- Au1 Cl2 I1 K4 in No. 10: r2SCAN+SOC E_f -1.60 eV atom⁻¹
- Am1 B1 S3 in No. 33: r²SCAN E_f -1.23 eV atom⁻¹
- Ag7 F12 Zn1 in No. 148, (23-52) facet, top layer F (out of Ag3ZnF4), then F, F, Ag2F2, Ag3ZnF3 (out of Ag3ZnF4) and Ag2F2: r²SCAN electron work function 6.38 eV
- Mn2 S6 Ta9 in No. 189: r²SCAN manganese electric field gradient (V_zz) 5.38 ×10²¹ V/m², electric field gradient asymmetry η at the manganese nucleus 0.05, magnitude of the Mn quadrupole coupling constant 42.9 MHz, highest pure quadrupole resonance frequency of manganese 12.9 MHz
- Cr1 La2 O6 in No. 15: r²SCAN highest polar longitudinal optical phonon frequency 991 cm-1
- As1 La1 Rh2 in No. 63: r²SCAN magnitude of the As quadrupole coupling constant 42.4 MHz, highest pure quadrupole resonance frequency of arsenic 21.2 MHz
- C3 Ta2 V2 in No. 12, (100) facet, top layer Ta, then V: r²SCAN electron work function 4.86 eV
- Ca2 O6 Pt1 Sn1 in No. 14, N substituting for O, site 4e at 0.14 0.2 0.45: r2SCAN with HSE06 band edges (0/-1) thermodynamic transition level above the valence band edge 1.85 eV, (0/-1) thermodynamic transition level below the conduction band edge 0.91 eV
- Dy1 O2 Rb1 in No. 166, C substituting for O: r2SCAN with HSE06 band edges (remark: further charges may be stable) unpaired electron count at charge +4 0.00, unpaired electron count at charge 0 2, unpaired electron count at charge -1 1, unpaired electron count at charge -2 0.00
- As2 Ca1 I8 in No. 2: r2SCAN+rVV10 energy above the convex hull 23 meV atom⁻¹, cohesive energy 2.44 eV atom⁻¹, density ρ 4.66 g cm⁻³, formation enthalpy with spin-orbit coupling -0.615 eV atom⁻¹
- Cu1 Mg2 O6 W1 in No. 1: r2SCAN+U copper electric field gradient (V_zz) -15.0 ×10²¹ V/m², electric field gradient asymmetry η at the copper nucleus 0.30, magnitude of the Cu quadrupole coupling constant 79.8 MHz, highest pure quadrupole resonance frequency of copper 40.5 MHz, tungsten electric field gradient (V_zz) 20.0 ×10²¹ V/m², electric field gradient asymmetry η at the tungsten nucleus 0.29
- B3 H12 N2 Rb1 in No. 14: r²SCAN m*_h,b 7.4 mₑ, hole eff. mass (14° from bc-plane normal) 21 mₑ
- Fe2 S1 Se3 in No. 6, (100) facet, top layer Se, then Fe, from the bulk band edges: r²SCAN CBM depth below vacuum 4.86 eV
- Mg1 S2 Zn1 in No. 26: r²SCAN (remark: signs depend on the cell's orientation) piezo coefficient d15 -8.5 pC/N, piezo coefficient d24 -6.8 pC/N, piezo coefficient d31 -2.5 pC/N, piezo coefficient d32 -3.3 pC/N, piezo coefficient d33 5.6 pC/N
- As1 Au1 Bi8 Cl9 in No. 14: r2SCAN+rVV10 mean Bi Bader volume 27.4 Å3, mean Au Bader volume 25.8 Å3, mean As Bader volume 25.9 Å3, mean Cl Bader volume 29.5 Å3
- Pm-3n W(100) on Fm-3m CdO(100): r2SCAN+rVV10 with HSE06 band edges (remark: this method failed a lab check: a barrier's change between two metals on one substrate) barrier height Φ_Bn -1.46 eV, barrier height Φ_Bp 2.34 eV